{"formula": "Cs2FeAuF6", "sg": "P4/mmm", "xc": "r2SCAN+U", "total magnetic moment per formula unit [μ_B]": 0.00}